When C14 Laves phase TiFe2 in P63/mmc is calculated with r2SCAN, the N(E_F) is 0.51 per eV per atom.
We ran vdW-DF3-opt1 on K₂AlH₅ in P4/mmm, no. 123 and found that its atomic volume is 15 Å³ per atom.
We ran r2SCAN on NbVW14 in Cmmm and found that its electric field gradient V_zz at Nb is 0.68 ×10²¹ V/m², its asymmetry parameter of the electric field gradient at Nb is 0.54, its magnitude of the Nb quadrupole coupling constant is 5.28 MHz, its Nb NQR frequency ν_NQR (highest line) is 0.859 MHz, its electric field gradient V_zz at V is -1.03 ×10²¹ V/m² and its asymmetry parameter of the electric field gradient at V is 0.56.
When holes in In2Ge2O7 in Fd-3m is calculated with HSE06 + SOC, the thermoelectric power at 600 K and a carrier density of 1e+18 cm⁻³ is 851 μV/K, the thermoelectric power at 600 K and a carrier density of 1e+19 cm⁻³ is 653 μV/K, the thermoelectric power at 600 K and a carrier density of 1e+20 cm⁻³ is 454 μV/K and the thermoelectric power at 600 K and a carrier density of 1e+21 cm⁻³ is 254 μV/K.
We ran r2SCAN on BaCa₃Mg₄Sb₄H₄ in I4mm, no. 107 and found that its elastic modulus C13 is 25.27 GPa, its elastic modulus C33 is 48.75 GPa, its elastic modulus C44 is 24.71 GPa, its Poisson's ratio (Hill) is 0.241, its isotropic aggregate V_P is 4.254 km/s and its transverse sound velocity v_t of the polycrystalline aggregate is 2.485 km/s.
We ran r2SCAN on Y₅Ge₂O₁₂ in C2/m, no. 12 and found that its K_0 is 168 GPa.
When Ca₄Ta₂O₉ in P6₃/m, no. 176 is calculated with r2SCAN shifted to the HSE06 gap, the n(0) is 1.88, the optical permittivity ε_opt is 3.53, the RI at 589 nm is 1.91, the birefringence Δn at long wavelengths is 0.103, the birefringence Δn at 589 nm is 0.110 and the Abbe number is 43.
We ran r2SCAN on HfTiPdAg in P4mm, no. 99 and found that its shortest Hf–Pd distance is 2.76 Å and its shortest Ti–Ag distance is 2.77 Å.
When CoBPO₄(OH)₂ in P3₁21, no. 152 is calculated with r2SCAN+U and HSE06, the static k value is 6.
When Zr₂FeIr₂CoAl₂ in P4̄m2, no. 115 is calculated with PBEsol+DMFT, the calculated bandgap is 0.0 eV.
When ordered Sn₂.₅Ge₀.₅C₂ in I4̄, no. 82 is calculated with LDA (remark: doubtful), the average electron effective mass is 0.27 m₀.
We ran HSE06 on BaWS₄(001) in P2₁/c, no. 14 (S-terminated, with S and S beneath, from the bulk band edges) and found that its surface electron affinity (EA) is 4.2 eV.